Calculated properties

Compound; Symmetry; Functional; Remark; Result
Ca4Se3Cl2; C2/m; r2SCAN+rVV10 shifted to the HSE06 gap; -; "refractive index extrapolated to infinite wavelength 2.01; optical permittivity ε_opt 4.03; refractive index n (λ = 589 nm) 2.08; Δn (long-wavelength limit) 0.077; birefringence at 589 nm 0.095; V-number 20"
Na3BiCd2O6; C2/m; r2SCAN + spin-orbit coupling; -; "hole-band spin splitting 0.00 meV; spin-splitting coefficient α_VB 0.00 eV Å; conduction band spin-splitting energy 0.00 meV; conduction-band spin-splitting coefficient α 0.00 eV Å"
Mg4STe3; P3m1; hybrid DFT (HSE06); -; conduction-band effective mass 0.25 m_0
Bi2CuFeO6; R3; r2SCAN+U+rVV10; with spin-orbit coupling; E_compound − E_competing phases 56 meV atom⁻¹